Computed values

HISS run on tetragonal Ba3SrTi4O10 in I4/mmm finished: cell volume = 500.9 Å³, number of formula units Z = 2
r2SCAN+U+rVV10 run on triclinic Co(N2H5)2(SO4)2 in P-1 finished: cell volume V (Z = 1) = 209.8 Å³
GGA-PBE run on pyrite-type platinum dibismuthide in Pa-3 finished: unit cell volume (12 atoms) = 318.9 Å³
r²SCAN run on Li2ZnO2 in P222 finished: unit-cell volume (Z = 2) = 99.40 Å³
r²SCAN run on orthorhombic CaAs2 in Pna21 finished: unit cell volume (Z = 4) = 363.8 Å³
PET-MAD-S 1.6 (machine-learned potential) run on orthorhombic Ba2YInSe5 in Cmc21 finished: volume of the unit cell = 1094 Å³, number of formula units Z = 4
r2SCAN+rVV10 run on B34O9S28 in P1 finished: volume of the conventional unit cell = 975.5 Å³, number of atoms in the cell = 71
r²SCAN run on tetragonal Ca2YAg3 in P4/mmm finished: unit cell volume = 148.0 Å³, number of atoms in the cell = 6, volume per atom = 24.66 Å³